First-principles data

r2SCAN+rVV10 run on Ca2CdO3 in Fddd finished: rigidity modulus = 70 GPa, Young's modulus E = 177 GPa
PBEsol+SOC run on Hf5Ge3 in P63/mcm finished: TCR at 300 K = 0.35 % per K, electrical resistivity at 77 K = 7.0 μΩ cm, 8 nm wire resistivity at 300 K along the best of three axes = 33 μΩ cm, current-weighted electron mean free path at 300 K = 6.5 nm, Drude scattering time τ at 300 K = 15 fs, electronic thermal conductivity from the Wiedemann–Franz law at 300 K = 19 W/(m·K)
r2SCAN run on ScTi₂Sn in Cmcm (remark: metallic, and in good metals electrons carry most of the heat) finished: ratio of bulk modulus to shear modulus = 1.74, compressional wave velocity = 5.60 km s⁻¹, speed of sound (transverse waves) = 3.19 km s⁻¹, mean acoustic wave velocity = 3.55 km s⁻¹, Debye temperature (Θ_D) = 386 K, amorphous limit of the lattice thermal conductivity = 0.89 W/(m·K)
r2SCAN run on TiCu4In in F-43m finished: number of electrons in occupied 5p states per In atom = 3.0, occupied In 5p band centre relative to E_F = -3.56 eV